Calculated properties

- MgZrRh intermetallic [Pnma]: r²SCAN nearest neighbours (Mg–Rh) 2.66 Å, nearest neighbours (Zr–Rh) 2.66 Å
- La6Al14Sn20Sb19 [P-3m1]: r²SCAN volume 32.3 Å³ per atom